Simulation summary

When tetragonal Ni$_{9}$Sn$_{2}$V (P4/mmm) is calculated with r2SCAN, the absorption cross section per unit volume of a small sphere in water from 400 to 700 nm is 15 μm²/μm³ and the absorption cross section per unit volume of a small sphere in water from 700 to 1350 nm is 2.7 μm²/μm³.
We ran r2SCAN on zinc-blende CuO (+1.2% uniaxial strain parallel to [110]) and found that its softest optical mode frequency at q = 0 (negative if unstable) is 316.4 1/cm.
We ran HSE06 with spin–orbit coupling on electrons in monoclinic In$_{2}$S$_{3}$SeZn (P2/m) and found that its maximum power factor per unit relaxation time (PF/τ) at 300 K is 6.7 ×10¹⁰ W/(m K² s), its maximum power factor per unit relaxation time (PF/τ) at 600 K is 21 ×10¹⁰ W/(m K² s) and its maximum power factor per unit relaxation time (PF/τ) at 900 K is 37 ×10¹⁰ W/(m K² s).
When rhombohedral AcFeO$_{6}$Pb$_{2}$ (R3) is calculated with r²SCAN+U shifted to the HSE06 gap, the ordinary-ray index of refraction at a wavelength of 589 nm is 2.53 and the RI at 589 nm (along c) is 2.52.
We ran r²SCAN+rVV10 on melt-quenched amorphous Ge$_{31}$Se$_{57}$S$_{12}$ (at.%) (remark: a learned potential made the glass; this method failed its lab check; its conductivities tend to be low) and found that its k$_{AF}$ (T = 600 K) is 0.156 W/m-K.
When CHf$_{2}$In MAX phase (P6$_{3}$/mmc) is calculated with r2SCAN, the mean atomic volume is 18 Å^3/atom.
We ran HSE06 on the (10$\bar{1}$0) face of hexagonal InNTi$_{2}$ (P6$_{3}$/mmc) (13.2 Å thick layer) and found that its calculated bandgap energy is 0.0 eV. In experiments on bulk InNTi2 (Cr2AlC type, P63/mmc), the band gap is 0 eV (a metal, no gap).
When a film of crystalline Ti$_{3}$TaN$_{4}$ on a-Al$_{2}$O$_{3}$, interfacial oxygen 4.5 nm⁻² is calculated with r2SCAN (remark: a learned potential made the glass), the metal work function after separation from the dielectric is 5.989 eV.
We ran r2SCAN on orthorhombic HfSi$_{4}$Zr (Amm2) and found that its CIE L* is 78, its color coordinate a* is -1, its yellowness (b*) is 1 and its CIELAB chroma is 1.
We ran r2SCAN on tetragonal AgAl$_{4}$Cu (P4/mcc) and found that its mean atomic volume is 16 Å^3/atom.
We ran r2SCAN on orthorhombic K$_{3}$LiO$_{7}$P$_{2}$ (C222$_{1}$) (remark: without LO-TO splitting) and found that its highest optical phonon frequency at Γ is 1150 1/cm.
We ran HSE06 on Sr on Hf's site next to W on Hf's site in HfZrO4 (Pc) (an ordered alloy) (remark: some electrons of Sr_Hf–W_Hf(-5) may be the host's own; Sr_Hf–W_Hf(-5) may not be converged; some electrons of W_Hf(-3) may be the host's own) and found that its complex binding energy (positive = bound) for $\mathrm{Sr_{Hf}}$′′ + $\mathrm{W_{Hf}}$′′′ ⇌ ($\mathrm{Sr_{Hf}}$–$\mathrm{W_{Hf}}$)′′′′′ is -0.47 eV.
When the (1 0 0) face of orthorhombic B$_{2}$Ca$_{2}$O$_{5}$ (P2$_{1}$2$_{1}$2$_{1}$) (CaO$_{2}$ (out of Ca$_{2}$BO$_{4}$) termination above B, a half-occupied layer of O, BO (out of Ca$_{2}$BO$_{4}$), Ca$_{2}$O$_{3}$ (out of Ca$_{2}$BO$_{4}$), B, a half-occupied layer of O, CaBO$_{2}$ (out of Ca$_{2}$BO$_{4}$) and Ca$_{2}$BO$_{4}$, from the bulk band edges) is calculated with r2SCAN, the E$_{vac}$ − E$_{VBM}$ is 5.8 eV.
We ran r2SCAN on monoclinic AgAsO$_{4}$ (C2/c) and found that its band gap pressure coefficient is 44.3 meV/GPa, its calculated band-gap deformation potential dE_g/d ln V is -1.07 eV, its calculated V(∂E$_{g}$^dir/∂V) is -1.22 eV and its B is 24.2 GPa.
We ran r2SCAN on orthorhombic AcMg$_{2}$N$_{4}$V (Pmn2$_{1}$) and found that its effective electron mass in the c direction is 2.4 m0, its effective mass of electrons along the crystallographic a axis is 2.6 m0 and its electron effective mass along the b axis is 5.0 m0.
We ran r2SCAN on hexagonal AsBiHf$_{4}$P$_{2}$ (P$\bar{6}$m2) and found that its ħω_ph at 50% of cumulative ρ(77 K) is 13 meV.